Computed values

We ran DFT (r2SCAN) on Ni3V2Ge (space group P63/mmc, hexagonal) and found that its conventional cell volume is 145.3 Å³ and its number of formula units Z is 2.

We ran PET-OMat-S (machine-learned potential) on Ti5S4 (space group I4/m) and found that its unit cell volume (18 atoms) is 298.3 Å³.